{"formula": "MgSiF6", "sg": "Fm-3m", "xc": "r2SCAN meta-GGA", "density [g/cm³]": 2.82, "energy above competing phases [meV/atom]": 9, "cohesive energy [eV/atom]": 5.06}
{"formula": "AlLi3SiO5", "sg": "Cm", "xc": "r2SCAN meta-GGA", "density [g/cm³]": 3.41, "energy above competing phases [meV/atom]": 106, "cohesive energy [eV/atom]": 5.45}
{"formula": "KTl5S3", "sg": "R3", "xc": "r2SCAN+rVV10", "density [g/cm³]": 6.97, "cohesive energy [eV/atom]": 2.99}
{"formula": "Ir3YSi2", "sg": "P6/mmm", "xc": "r2SCAN meta-GGA", "density [g/cm³]": 12.40, "cohesive energy [eV/atom]": 6.81, "states at Fermi level [per eV per atom]": 0.30}
{"formula": "KSbTeSe", "sg": "Pm", "xc": "r2SCAN+rVV10", "density [g/cm³]": 4.58, "energy above competing phases [meV/atom]": 12, "cohesive energy [eV/atom]": 2.93}
{"formula": "K2MgGeCl6", "sg": "Fm-3m", "xc": "r2SCAN+rVV10", "density [g/cm³]": 2.47, "energy above competing phases [meV/atom]": 70, "cohesive energy [eV/atom]": 3.41}
{"formula": "Hf2CS MAX phase", "xc": "DFT (PBE)", "density [g/cm³]": 11.13, "energy above competing phases [meV/atom]": -111, "cohesive energy [eV/atom]": 7.25, "states at Fermi level [per eV per atom]": 0.15}
{"formula": "L10 NiCo", "xc": "r2SCAN meta-GGA", "density [g/cm³]": 9.20, "energy above competing phases [meV/atom]": 3, "cohesive energy [eV/atom]": 4.68, "states at Fermi level [per eV per atom]": 0.61}
{"formula": "Pb8O5(AsO4)2", "sg": "C2/m", "xc": "r2SCAN meta-GGA", "density [g/cm³]": 8.04, "energy above competing phases [meV/atom]": -19, "cohesive energy [eV/atom]": 4.22}
{"formula": "CaGeIrO5", "sg": "C2/c", "xc": "r2SCAN meta-GGA", "density [g/cm³]": 6.59, "energy above competing phases [meV/atom]": 50, "cohesive energy [eV/atom]": 5.30}
{"formula": "In3Sb2Te3", "sg": "R-3m", "xc": "r2SCAN+rVV10", "density [g/cm³]": 6.89, "energy above competing phases [meV/atom]": 197, "cohesive energy [eV/atom]": 2.76, "states at Fermi level [per eV per atom]": 0.51}
{"formula": "IrMnHf2", "sg": "P4/mmm", "xc": "r2SCAN meta-GGA", "density [g/cm³]": 15.31, "cohesive energy [eV/atom]": 6.36, "states at Fermi level [per eV per atom]": 0.22}
{"formula": "LuSI", "sg": "P4_2/mmc", "experimental value": "LuSI (hexagonal): density = 5.7 g/cm³ (X-ray density)", "xc": "DFT (PBE)", "density [g/cm³]": 5.76, "energy above competing phases [meV/atom]": 39, "cohesive energy [eV/atom]": 4.57}
{"formula": "AgLiTe2", "sg": "Pnma", "case": "no spin", "xc": "r2SCAN+rVV10", "density [g/cm³]": 5.95, "cohesive energy [eV/atom]": 2.89}
{"formula": "CaSiN2", "sg": "Pna2_1", "xc": "r2SCAN meta-GGA", "density [g/cm³]": 3.22, "energy above competing phases [meV/atom]": 7, "cohesive energy [eV/atom]": 5.51}
{"formula": "FeK2F7", "sg": "I4/mmm", "xc": "r2SCAN+U", "density [g/cm³]": 2.95, "energy above competing phases [meV/atom]": 89}
{"formula": "Ba2AsCl", "sg": "P6_3/mmc", "xc": "r2SCAN+rVV10", "density [g/cm³]": 4.39, "cohesive energy [eV/atom]": 4.21}
{"formula": "Mn3Sr6O10", "sg": "Immm", "xc": "r2SCAN+U", "density [g/cm³]": 5.14, "states at Fermi level [per eV per atom]": 0.05}
{"formula": "Pt2KTe3", "sg": "R-3m", "xc": "r2SCAN meta-GGA", "density [g/cm³]": 7.37, "energy above competing phases [meV/atom]": -42, "cohesive energy [eV/atom]": 3.85}
{"formula": "Ni2LiKO4", "sg": "C2/m", "xc": "r2SCAN+U", "density [g/cm³]": 4.72, "energy above competing phases [meV/atom]": 41}
{"formula": "Mn5MgAs4", "sg": "P-4m2", "xc": "r2SCAN meta-GGA", "density [g/cm³]": 4.69, "cohesive energy [eV/atom]": 3.42}
{"formula": "LaBN2", "sg": "I4/mcm", "xc": "r2SCAN+rVV10", "density [g/cm³]": 5.53, "cohesive energy [eV/atom]": 6.46}
{"formula": "GaBeKAs2", "sg": "I-4m2", "xc": "r2SCAN+rVV10", "density [g/cm³]": 4.11, "energy above competing phases [meV/atom]": 42, "cohesive energy [eV/atom]": 3.26}
{"formula": "Ga2Zn2Sr", "sg": "I4/mmm", "xc": "r2SCAN meta-GGA", "density [g/cm³]": 5.91, "energy above competing phases [meV/atom]": -1, "cohesive energy [eV/atom]": 2.50, "states at Fermi level [per eV per atom]": 0.31}
{"formula": "TaTlCs2Se4", "sg": "I-42m", "xc": "r2SCAN+rVV10", "density [g/cm³]": 5.55, "cohesive energy [eV/atom]": 4.02}
{"formula": "InCa2SbTe4", "sg": "Cmmm", "xc": "rev-vdW-DF2", "density [g/cm³]": 5.33, "energy above competing phases [meV/atom]": 18, "states at Fermi level [per eV per atom]": 0.00}
{"formula": "ZrIn2Br6", "sg": "P4/mnc", "xc": "r2SCAN+rVV10", "density [g/cm³]": 4.70, "energy above competing phases [meV/atom]": 5, "cohesive energy [eV/atom]": 3.48}
{"formula": "Al3Rh2Sm", "sg": "P6/mmm", "xc": "DFT (PBE)", "density [g/cm³]": 6.87, "energy above competing phases [meV/atom]": 53, "states at Fermi level [per eV per atom]": 0.71}
{"formula": "CoAgBaF6", "sg": "I-4", "xc": "r2SCAN+U", "density [g/cm³]": 5.60, "energy above competing phases [meV/atom]": 24}
{"formula": "AgSc3N", "sg": "Pm-3m", "xc": "r2SCAN meta-GGA", "density [g/cm³]": 4.93, "energy above competing phases [meV/atom]": 26, "cohesive energy [eV/atom]": 4.95, "states at Fermi level [per eV per atom]": 0.70}
{"formula": "Li2C2", "sg": "Immm", "experimental value": "density = 1.3 g/cm³ (orthorhombic)", "xc": "r2SCAN meta-GGA", "density [g/cm³]": 1.35, "energy above competing phases [meV/atom]": 11, "cohesive energy [eV/atom]": 4.67}
{"formula": "CsSb2F7", "sg": "Fmm2", "xc": "r2SCAN meta-GGA", "density [g/cm³]": 4.26, "energy above competing phases [meV/atom]": 50, "cohesive energy [eV/atom]": 3.80}